Task: estimate the PBE0 result for rock-salt LaSe [Fm-3m].
Answer: unit-cell volume (Z = 4) 224.3 Å³

Task: estimate the r2SCAN+rVV10 result for YTi2Co2 [No. 139].
Answer: unit-cell volume (Z = 2) 165.8 Å³

Task: estimate the optB88-vdW result for In2GaAl3Sb6 [No. 8].
Answer: unit-cell volume 779.2 Å³ and number of atoms in the cell 24

Q: What does r2SCAN give for Zn2SiO4 [I-42d]?
A: The unit-cell volume (28 atoms) is 317.5 Å³.

Q: What does mBEEF give for V2MoRu [No. 225]?
A: The unit-cell volume (Z = 4) is 217.9 Å³ and the volume per atom is 13.62 Å³.

Task: estimate the r2SCAN result for Y2ZnCo3 [No. 166] (remark: doubtful: it relaxed to a cell whose proportions differ from the given one's by over 8%).
Answer: unit-cell volume (hexagonal axes) 297.1 Å³, number of atoms in the cell 18 and volume per atom 16.51 Å³

Q: What does EAM (force field) give for NiAl [No. 166]?
A: The unit-cell volume (hexagonal axes, Z = 3) is 73.42 Å³ and the volume per atom is 12.24 Å³.

Q: What does SevenNet-0 (machine-learned potential) give for YSc3Pd4 [No. 123]?
A: The unit-cell volume is 154.0 Å³ and the number of atoms in the cell is 8.

Q: What does LDA+U give for Eu2Zn2GeSn [P-6m2]?
A: The unit-cell volume is 138.3 Å³ and the number of formula units Z is 1.

Q: What does PET-OMat-S (machine-learned potential) give for Zr2Nb2B3 [No. 12]?
A: The unit-cell volume is 213.2 Å³ and the number of formula units Z is 2.

Q: What does r2SCAN give for La4NiSb2As2 [P63/mmc]?
A: The unit-cell volume is 520.4 Å³ and the number of atoms in the cell is 18.

Task: estimate the r2SCAN-L result for Ti2TaGe6 [No. 21].
Answer: unit-cell volume 287.5 Å³ and number of formula units Z 2